Simulation summary

compound  symmetry  case  functional  remark  electron effective mass m* [m0]
La₂NiRhO₆  P2₁/c  -  r2SCAN+U  -  14.00
K₂NpW₃O₁₂  R3̄m  -  DFT-r2SCAN  -  1.40
La₃PSe₆  Cmc2₁  -  r2SCAN+rVV10  -  2.20
LaCu₄In  F4̄3m  -  DFT-r2SCAN  -  0.71
BaSb(PO₄)₂  P3̄  -  DFT-r2SCAN  -  3.30
Al₂In₂SnO₈  C2/m  -  DFT-r2SCAN  -  0.32
BaSrGa₂F₁₀  Imm2  -  DFT-PBEsol  -  0.59
CaBi₂Te₄  R3̄m  -  r2SCAN+rVV10  -  0.23
Tl-1212 TlBa₂PrCu₂O₇  -  -  DFT-r2SCAN  -  0.96
MnCmO₄  I4₁/amd  -  r2SCAN+U  -  4.10
C₁₅H₁₅N₃O₃S  P1̄  -  r2SCAN+rVV10  -  3.60
C₂₂H₃₂Te₄  P1̄  -  PBEsol+D3(BJ)  -  2.36
KAsSeTe  R3m  -  DFT-r2SCAN  -  0.15
C₁₀H₈N₂  P2₁/c  -  r2SCAN+rVV10  -  4.50
GeHF3  P63  at 8 GPa  TASK  doubtful  2.80
RbF·H₂O  Pnma  -  DFT-r2SCAN  -  0.51